Computed values

formula; symmetry; functional; IPA birefringence Δn(0) in the static limit; independent-particle refractive index in the long-wavelength limit
Cu₂CdSnSe₂S₂; No. 5; r2SCAN with independent particles and HSE06's gap, at long wavelengths; 0.162; 2.91
Al₂SiTe; No. 122; r2SCAN with independent particles and HSE06's gap, at long wavelengths; 0.017; 3.06
K5AsS4Br2; Amm2; r2SCAN with independent particles and HSE06's gap, at long wavelengths; 0.007; 1.78